With DFT (r2SCAN), we obtain for cubic Zn<sub>2</sub>Hg<sub>2</sub>OF<sub>6</sub> (Fd-3m, #227) a volume of the conventional unit cell (88 atoms) of 1133 Å³. Calculations on monoclinic Ga<sub>2</sub>Al<sub>6</sub>P<sub>7</sub>N (Cm, #8) with PET-OMat-S+D3(BJ) (machine-learned potential) yield a volume of the conventional unit cell (Z = 2) of 599.7 Å³. Calculations on NbWS4 (P-6m2) with GFN1-xTB (tight binding) yield a volume of the conventional unit cell (6 atoms) of 100.7 Å³ and a volume per atom of 16.79 Å³. With DFT (r2SCAN), we obtain for orthorhombic Al<sub>3</sub>LaSrO<sub>7</sub> (Cmm2, #35) a volume of the conventional unit cell of 651.8 Å³ and a number of atoms in the cell of 48. With DFT (PBEsol), we obtain for MgTaPt2 (Fm-3m) a volume of the conventional unit cell of 257.7 Å³ and a number of atoms in the cell of 16. With r2SCAN+U, we obtain for monoclinic NaLi<sub>2</sub>FeCO<sub>7</sub>P (P2<sub>1</sub>, #4) a volume of the conventional unit cell of 277.4 Å³ and a number of formula units Z of 2. With rigid-ion Morse (force field), we obtain for monoclinic Sn<sub>2</sub>Zn<sub>3</sub>MgO<sub>8</sub> (Pm, #6) a volume of the conventional unit cell of 159.2 Å³, a number of formula units Z of 1 and a volume per atom of 11.37 Å³. With DFT (r2SCAN), we obtain for rhombohedral LuCsO<sub>2</sub> (R-3m, #166) a volume of the conventional unit cell (hexagonal axes, 12 atoms) of 213.8 Å³ and a volume per atom of 17.81 Å³. Calculations on CsIO6Si (P312) with DFT (PBEsol) yield a volume of the conventional unit cell (9 atoms) of 142.5 Å³. With mBEEF, we obtain for cubic Mg<sub>3</sub>Te<sub>2</sub>Cl<sub>2</sub> (I2<sub>1</sub>3, #199) a volume of the conventional unit cell (Z = 4) of 709.8 Å³ and a volume per atom of 25.35 Å³. With PET-MAD-S 1.6+D3(BJ) (machine-learned potential), we obtain for orthorhombic Ga<sub>2</sub>In<sub>2</sub>ScN<sub>5</sub> (Imm2, #44) a volume of the conventional unit cell (20 atoms) of 269.5 Å³. Calculations on MgCdZnTe3 (R3m) with DFT (PBEsol) yield a volume of the conventional unit cell (hexagonal axes, 18 atoms) of 571.9 Å³. Calculations on tetragonal GaNb<sub>2</sub>Ti (P4/mmm, #123) with r2SCAN-L yield a volume of the conventional unit cell of 67.32 Å³ and a number of atoms in the cell of 4. With MACE-MPA-0 (machine-learned potential), we obtain for tetragonal Ca<sub>4</sub>AsSe<sub>2</sub>Cl (I4/mmm, #139) a volume of the conventional unit cell (16 atoms) of 425.6 Å³ and a volume per atom of 26.60 Å³. Calculations on monoclinic ZrHf<sub>2</sub>Sc<sub>3</sub>P<sub>6</sub> (C2/m, #12) with hybrid DFT (HSE06) yield a volume of the conventional unit cell of 436.6 Å³, a number of atoms in the cell of 24 and a volume per atom of 18.19 Å³. With DFT (PBEsol), we obtain for NbWCo4 (F-43m) a volume of the conventional unit cell of 285.6 Å³, a number of formula units Z of 4 and a volume per atom of 11.90 Å³.